Calculated properties

Q: What does LAK give for Cl4 Cs2 Hg1 in Pnma?
A: The cell volume V (28 atoms) is 1002 Å³.